| compound | symmetry | method | result |
|---|---|---|---|
| CaPt₂AlSi (calcium platinum aluminum silicide) | P4/nmm, #129 | r²SCAN | unit cell volume 178.9 Å³; number of atoms in the cell 10 |
| intermetallic Ca₃Mn₄Pb₄ | I-42m, #121 | PBE | unit cell volume 546.3 Å³; number of formula units Z 2 |
| SrMnTi(PO₄)₃ | Cc, #9 | r2SCAN+U | unit cell volume (72 atoms) 941.0 Å³ |
| barium disulfide (BaS₂) | Immm, #71 | r²SCAN | unit cell volume 183.7 Å³; number of atoms in the cell 6; volume per atom 30.61 Å³ |